r2SCAN+SOC run on intermetallic Rh2Al3 (No. 139) finished: unit cell volume = 137.1 Å³, number of formula units Z = 2